hexagonal close-packed osmium; PBEsol with spin–orbit coupling; root-mean-square Fermi velocity 0.76 ×10⁶ m/s; electron–phonon coupling-weighted log-average phonon energy ħω_log 20 meV; Allen–Dynes root-mean-square phonon frequency ω_2 21 meV; Eliashberg function moment 2∫ω α²F(ω) dω 180 meV²; energy below which phonons contribute 50% of the EPC constant λ 21 meV; high-energy cut-off of the phonon spectrum 28 meV
TiNb5Ir2 in P-4m2; PBEsol with spin–orbit coupling; root-mean-square Fermi velocity 0.42 ×10⁶ m/s; electron–phonon coupling-weighted log-average phonon energy ħω_log 20 meV; Allen–Dynes root-mean-square phonon frequency ω_2 22 meV; Eliashberg function moment 2∫ω α²F(ω) dω 170 meV²; energy below which phonons contribute 50% of the EPC constant λ 20 meV; high-energy cut-off of the phonon spectrum 41 meV